* tetragonal AgNi$_6$Fe (space group P4/mmm, No. 123): r²SCAN unit cell volume 91.84 Å³, number of formula units Z 1
* Sr2NiGe (space group R3m): OFR2 unit cell volume (hexagonal axes) 368.0 Å³, number of formula units Z 3